Q: What does r2SCAN give for orthorhombic Ru6 Ta5 V1 (space group Immm)?
A: The 11 component of the elastic stiffness tensor in Voigt notation is 358 GPa, the 12 component of the elastic stiffness tensor in Voigt notation is 178 GPa, the 13 component of the elastic stiffness tensor in Voigt notation is 205 GPa, the 22 component of the elastic stiffness tensor in Voigt notation is 387 GPa, the 23 component of the elastic stiffness tensor in Voigt notation is 212 GPa and the 33 component of the elastic stiffness tensor in Voigt notation is 362 GPa.

Q: What does r2SCAN give for cubic Hf1 Rh1 Ru1 Zr1 (space group F-43m)?
A: The 11 component of the elastic stiffness tensor in Voigt notation is 219 GPa, the 12 component of the elastic stiffness tensor in Voigt notation is 176 GPa and the 44 component of the elastic stiffness tensor in Voigt notation is 64.2 GPa.